Simulation summary

* tetragonal K2MgP (P4/nmm, No. 129): r2SCAN+rVV10 net magnetization 0.00 μB per atom
* Co3Mn4O8 (R-3m): r2SCAN+U net magnetization 0.33 μB per atom
* cubic Fe2BO4 (Fd-3m, No. 227): PBE net magnetization 0.00 μB per atom
* rhombohedral Rb3TlCl4 (R-3m, No. 166): r2SCAN+rVV10 net magnetization 0.00 μB per atom
* monoclinic Cu4Be3B3S10 (C2, No. 5): PBE net magnetization 0.04 μB per atom
* monoclinic NaYBr4 (P2/c, No. 13): r2SCAN net magnetization 0.00 μB per atom
* Mg4Mn5V6O24 (I-4): r2SCAN+U net magnetization 0.13 μB per atom
* KLi2ThP2 (P-3m1): r2SCAN net magnetization 0.00 μB per atom
* tetragonal Mn2Zn4As2Te3 (I-4m2, No. 119): r2SCAN+rVV10 net magnetization 0.00 μB per atom
* monoclinic ZrO(SO4) (C2/c, No. 15): r2SCAN+D4 net magnetization 0.00 μB per atom
* ScBeAl (Cmcm): PBE net magnetization 0.00 μB per atom
* orthorhombic Ba2Pd2Pb (Fdd2, No. 43): r2SCAN net magnetization 0.00 μB per atom